Computed values

G0W0 with spin-orbit coupling gives Ca2OBr2 (P21/m) a computed VBM–CBM gap of 6.24 eV. HSE06 gives tetragonal HfSiTe (hafnium silicon telluride) (P4/nmm, tetragonal) a computed VBM–CBM gap of 0.00 eV. r²SCAN gives K2Li2PuO4 (C2/m) a computed VBM–CBM gap of 1.53 eV. optB88-vdW predicts that tetragonal Ni2PtCoFe2 (P4mm, tetragonal) has a computed VBM–CBM gap of 0.00 eV. HSE06 gives In2Al4As3P3 (P3m1) (+0.75% biaxial strain in the (0001) plane) a computed VBM–CBM gap of 1.55 eV. HSE06 gives YPSe4 (P-1) a computed VBM–CBM gap of 1.78 eV. r²SCAN+rVV10 gives tetragonal ThAgNaBr6 (P42nm, tetragonal) a computed VBM–CBM gap of 3.48 eV. HSE06 predicts that tetragonal ScPSe (P4/nmm, tetragonal) has a computed VBM–CBM gap of 0.00 eV. DD-r²SCANH with spin-orbit coupling predicts that cubic Na2WO4 (sodium tungstate) (Fd-3m, cubic) has a computed VBM–CBM gap of 8.88 eV. HISS gives the tetragonal Ni2PtRu(100) surface (I-4m2, tetragonal) (thickness t = 5.4 Å) a computed VBM–CBM gap of 0.00 eV. rVV10 predicts that triclinic C8H9NOS (P-1, triclinic) (at a pressure of 1.5 GPa) has a computed VBM–CBM gap of 3.19 eV. HSE06 predicts that orthorhombic GaY3Se2 (Immm, orthorhombic) has a computed VBM–CBM gap of 0.00 eV. r²SCAN predicts that orthorhombic GaThSi (Imma, orthorhombic) has a computed VBM–CBM gap of 0.00 eV. LDA gives Y2Se3 (C2/m) a computed VBM–CBM gap of 0.89 eV. PBEsol gives orthorhombic AuKNaP (Ama2, orthorhombic) a computed VBM–CBM gap of 0.76 eV. OFR2 gives tetragonal IrCa2O4 (I4/mmm, tetragonal) (at the lattice parameters of Sr2IrO4) a computed VBM–CBM gap of 0.00 eV. r²SCAN gives CaRhZn2Ga (Imm2) a computed VBM–CBM gap of 0.00 eV. r²SCAN predicts that LiGe3SbTe5 (Cm) has a computed VBM–CBM gap of 0.60 eV. HSE06 gives rhombohedral Al2Sc3Y3N8 (R3m, rhombohedral) (uniaxially strained by +0.75% along [1-100]) a computed VBM–CBM gap of 1.06 eV. HISS gives tetragonal NbMoTi2C4 (P4mm, tetragonal) a computed VBM–CBM gap of 0.00 eV. HSE06 gives CrFe2As6 (P2/m) a computed VBM–CBM gap of 0.00 eV. LDA gives rhombohedral MgCN2 (magnesium cyanamide) (R-3m, rhombohedral) (uniaxially strained by -2% along [11-20]) a computed VBM–CBM gap of 3.47 eV. HSE06 predicts that cubic AgPtW6 (Pm-3, cubic) (at the lattice parameters of Nb6PtAg) has a computed VBM–CBM gap of 0.00 eV. HSE06 gives monoclinic MgCuCl3 (P21/m, monoclinic) a computed VBM–CBM gap of 3.81 eV.